Simulation summary

1. CaCu4Si2 (space group Cmmm): r2SCAN average Bader charge of Ca 1.38 e, average Bader charge of Cu -0.19 e, average Bader charge of Si -0.32 e
2. orthorhombic MoGe (space group #62), spin-unpolarized: r2SCAN+rVV10 formation enthalpy -0.04 eV atom⁻¹